Simulation summary

According to r²SCAN, a (11-21) slab of NdCuIn (No. 189) (terminated by half a plane of CuIn, with Nd beneath and, on the other side, terminated by half a plane of CuIn, with 2 Cu beneath) has a mean surface energy of 1.14 J/m² and a mean tensile surface stress averaged over directions of 0.9 N/m.

At the GGA-PBEsol level, KTlIn2Cl4 (P2/m) shows a bulk modulus of 22 GPa.

At the r2SCAN+rVV10 level, amorphous GeTeSe (atomic ratio Ge:Te:Se = 26:31:43) (remark: a learned potential made the glass; this method failed its lab check; its conductivities tend to be low) shows a Allen-Feldman thermal conductivity (600 K) of 0.129 W/(m K).

According to r2SCAN with spin–orbit coupling, holes in LiTlHPO3 (C2) has a highest power factor over relaxation time (300 K) of 25 ×10¹⁰ W/(m K² s), a highest power factor over relaxation time (600 K) of 40 ×10¹⁰ W/(m K² s) and a highest power factor over relaxation time (900 K) of 45 ×10¹⁰ W/(m K² s).